Within r2SCAN+rVV10, ordered Hf0.25Zr0.75Se2 (R-3m) is found to have an energy above the convex hull of 10 meV atom⁻¹, a cohesive energy per atom of 5.41 eV/atom, a density of 5.72 g/cm³ and a DFT+SOC formation energy of -1.553 eV/atom.